Calculated properties

NaScP2S6 [P-31c]
functional: HSE06
volume of the conventional unit cell: 507.6 Å³
number of formula units Z: 2

Al4N2AsSb [Pmm2]
functional: PET-OMAD-S (machine-learned potential)
remark: doubtful: it relaxed to a cell whose proportions differ from the given one's by over 8%
conventional cell volume: 132.6 Å³
number of atoms in the cell: 8

ordered SnS1.25Te0.25Se0.5 [Cm]
functional: r2SCAN
conventional cell volume (24 atoms): 623.3 Å³

CdInSbTe [R3m]
functional: PET-OMat-S (machine-learned potential)
volume of the conventional unit cell (hexagonal axes): 439.6 Å³
number of formula units Z: 3
volume per atom: 36.63 Å³

Ba6Ga5N [R-3c]
functional: r2SCAN
volume of the unit cell (hexagonal axes): 2269 Å³
number of formula units Z: 6

Na2HgSnSSe3 [Cm]
functional: PBEsol
cell volume V: 468.6 Å³
number of formula units Z: 2

zinc sulfide (ZnS) [Pmmn]
functional: PET-OMat-S (machine-learned potential)
unit cell volume: 265.1 Å³
number of atoms in the cell: 12

niobium oxide arsenate (NbAsO5) [P-1]
functional: HSE06
unit cell volume: 147.4 Å³
number of atoms in the cell: 14

V2(CN2)N2 [Cmc21]
functional: r2SCAN
unit-cell volume (Z = 4): 458.6 Å³
volume per atom: 16.38 Å³

MgSc3GeN5 [Pm]
functional: r2SCAN
conventional cell volume (80 atoms): 935.2 Å³

YScSi [I4/mmm]
functional: PBEsol
unit cell volume: 264.9 Å³
number of atoms in the cell: 12

ordered Mg0.5Zn1.5Rh [P21/m]
functional: SevenNet-0 (machine-learned potential)
cell volume: 175.9 Å³
number of atoms in the cell: 12
volume per atom: 14.66 Å³

Sc2VMo2C5 [P63/mmc]
functional: r2SCAN
cell volume (20 atoms): 214.2 Å³

antiperovskite tetrairon nitride
functional: r2SCAN
unit cell volume: 54.50 Å³
number of formula units Z: 1

α-gallium oxide
functional: GFN1-xTB (tight binding)
cell volume (hexagonal axes): 312.6 Å³
number of atoms in the cell: 30
volume per atom: 10.42 Å³

CeHf2O6 [P42/mnm]
functional: PBE
unit cell volume: 249.5 Å³
number of formula units Z: 2